Computed values

At the r²SCAN level, the (01-11) surface of TiMoAs2 (P-3m1) shows a workfunction of 4.53 eV.
At the r2SCAN shifted to the HSE06 gap level, RaUSi₂O₈ (#63) shows an absorption threshold for vertical transitions at α = 1 μm⁻¹ of 4.91 eV, a theoretical onset energy in excess of the band gap E_g of 0.30 eV, an absorption threshold for vertical transitions at α = 10 μm⁻¹ of 5.38 eV, an α_dir(589 nm) of 0.00 per μm and an ideal PCE at 0.5 μm absorber thickness (direct transitions only) of 0.0 %.
According to r2SCAN+rVV10, C₇H₁₀N₆O₈ (#15) has a b-axis electron effective mass of 3.3 m₀ and an electron effective mass along the c axis of 3.8 m₀.
At the r²SCAN level, W9Re2N18 (P-62m) shows a formation enthalpy of -0.35 eV per atom.
At the r2SCAN+U+rVV10 level, Tl2MoCl6 (I4/mmm) shows an atomic volume of 26.0 Å^3/atom.
According to r²SCAN, a Bi₃RhZrIr₃O₁₄(110) slab (#5) has a surface energy per unit area of 1.12 J m-2.
According to r2SCAN+rVV10, the neutral V_Cd defect in CdTe (#181) (at the Cd-rich extreme) has a ΔE_f of 2.09 eV.
At the HISS level, a Zr₂S₃(112̄0) slab (#148) (6.1 Å thick film) (remark: doubtful: it includes the strain energy of another functional's geometry) shows a surface energy per unit area of 0.69 J m-2.
At the HSE level, migration of the magnesium interstitial in bixbyite Y₂O₃ (+2 charge state) (remark: this method missed its lab check) shows a migration energy for three-dimensional diffusion of 1.10 eV.
According to r2SCAN+rVV10, Ag₂HgAuI₆ (#1) has a formation enthalpy of -0.17 eV per atom.
According to r2SCAN+U shifted to the HSE06 gap, NaTiF₄ (#60) has a refractive index extrapolated to infinite wavelength of 1.46, an electronic dielectric constant of 2.14, a n at 589 nm of 1.47, a Δn(λ → ∞) of 0.047, an optical birefringence at 589 nm of 0.047 and an Abbe number V_d of 55.
At the r²SCAN level, SrCaMg₃₀O₃₂ (#123) shows a magnitude of C_Q(Ca) of 0.823 MHz and a highest pure quadrupole resonance frequency of calcium of 0.176 MHz.
At the r2SCAN+rVV10 level, C26H24N2O6 (P-1) shows an electron band mass of 6.20 m₀.
At the r2SCAN+rVV10 shifted to the HSE06 gap level, Ge₂O₃ (#148) shows an ordinary index n_o at 589 nm (E ⊥ c) of 2.07 and a n_c(589 nm) of 1.99.
According to r²SCAN, Ti₃Zn₃N (#227) has a Ti–N nearest-neighbor distance of 2.11 Å and a shortest Zn–Zn bond length of 2.47 Å.
At the r2SCAN+rVV10 with dielectric-dependent hybrid r2SCAN band edges level, I4̄2d copper aluminum diselenide (101)/I4̄2d zinc germanium phosphide (101), fit 2 (remark: this method missed its lab check) shows a valence band offset of CuAlSe₂ with respect to ZnGeP₂ of -0.48 eV.
At the r²SCAN level, RhInGa (#189) shows a 400–700 nm absorption cross section per volume of a sphere in water in the small-particle limit of 19 μm²/μm³ and a 700–1350 nm absorption cross section per volume of a sphere in water in the small-particle limit of 3.7 μm²/μm³.
At the HSE level, InAl₂GaAsSb₃ (#6) shows a hole conductivity effective mass (directional harmonic mean) of 0.142 m₀ and a formation energy referenced to the Pm phases of InAl₃AsSb₃ and InGa₃AsSb₃ of -8.876 meV per atom.
At the HSE level, BeZn3Se2Te2 (Pmm2) shows a theoretical E_gap of 2.27 eV.
At the r²SCAN level, ScMg₂CSb (#123) shows a PDOS(E_F) of scandium 3d orbitals per eV per atom of Sc of 0.16, a PDOS(E_F) of carbon 2p orbitals per eV per atom of C of 0.14, a PDOS(E_F) of antimony 5s orbitals per eV per atom of Sb of 0.003 and a PDOS(E_F) of antimony 5p orbitals per eV per atom of Sb of 0.12.
According to GGA-PBEsol, the (110) surface of WAl (Fd-3m) (8.8 Å film) has a density of states within about 0.2 eV of the Fermi energy of 0.591 states/eV per atom.
According to r2SCAN+SOC, mobile electrons in Y₂Si(PO₄)₂(P₂O₇) (#18) has a S at carrier concentration 1e+18 cm⁻³ and T = 300 K of -416 μV/K, a S at carrier concentration 1e+19 cm⁻³ and T = 300 K of -225 μV/K and a S at carrier concentration 1e+20 cm⁻³ and T = 300 K of -76 μV/K.
At the r²SCAN level, a Li₁₀Au₃Zn₄GaAl₂As₁₀(101) slab (#21) shows a surface energy per unit area of 0.54 J m-2.
According to r2SCAN+SOC, free holes in BaAgNbS₄ (#11) has a S at carrier concentration 1e+18 cm⁻³ and T = 600 K of 720 μV/K, a S at carrier concentration 1e+19 cm⁻³ and T = 600 K of 522 μV/K, a S at carrier concentration 1e+20 cm⁻³ and T = 600 K of 327 μV/K and a S at carrier concentration 1e+21 cm⁻³ and T = 600 K of 152 μV/K.